| Compound | Space group | Case | observed | Method | Longitudinal sound velocity v$_l$ (polycrystalline) [km/s] | Speed of sound (shear waves, polycrystal) [km/s] | Elastic Debye temperature θ$_D$ [K] |
|---|---|---|---|---|---|---|---|
| ordered Mg$_{0.5}$Zn$_{0.5}$O | P4/mmm | under +3% shear between [001] and [100] | - | GGA-PBEsol | 7.546 | 4.256 | 664.5 |
| PdBe | Pm$\bar{3}$m | with the lattice vectors of PdCu | - | PET-OMAD-S (machine-learned potential) | 4.124 | 2.078 | 295.1 |
| c-boron nitride | - | biaxial ε$_∥$ = +0.5%, (001) plane | unstrained BN (zinc blende, F-43m): transverse speed of sound 11200 m/s, or 11.2 km/s (orientational average, inelastic X-ray scattering); unstrained BN (zincblende, F-43m): longitudinal speed of sound 16420 m/s (orientational average, from measured elastic moduli), Debye temperature 1700 K (derived from infrared spectrum, infrared spectroscopy) | GGA-PBEsol | 15.94 | 10.48 | 1890 |
| beta-magnesium silicide | - | - | Debye temperature 450 K (300 K) | GGA-PBEsol | 7.667 | 4.814 | 571.3 |
| zincblende mercury selenide | - | - | Debye temperature 151 K | GGA-PBEsol | 2.974 | 1.344 | 146.9 |
| Ti2MoB6 | R-3m | - | - | GGA-PBEsol | 10.51 | 6.665 | 1074 |
| ordered Na$_{0.25}$Li$_{1.75}$Se | P$\bar{4}$3m | - | - | GGA-PBEsol | 4.736 | 2.801 | 346.9 |
| Al3P2N | Cmc21 | - | - | PET-OMat-S (machine-learned potential) | 8.422 | 4.739 | 615.1 |